Simulation summary

Q: What does DFT (PBEsol) give for BaCo3Pb2 (space group P6/mmm)?
A: The volume of the conventional unit cell is 117.9 Å³ and the number of formula units Z is 1.

Task: estimate the N12 result for GeSiZr3 (space group Cmmm).
Answer: volume of the conventional unit cell 369.6 Å³ and number of atoms in the cell 20